Simulation summary

1. cotunnite-type calcium chloride [Pnma, orthorhombic]: r2SCAN+rVV10 net magnetization 0.0 μ_B/atom